Simulation summary

Compound; Symmetry; Theory; Result
IrCu₅Zn₆; Cmmm, No. 65; r2SCAN meta-GGA; cell volume V (24 atoms) 304.8 Å³
CoNi₂Pt; P2/m, No. 10; DFT-LDA; "cell volume V 45.58 Å³; number of atoms in the cell 4"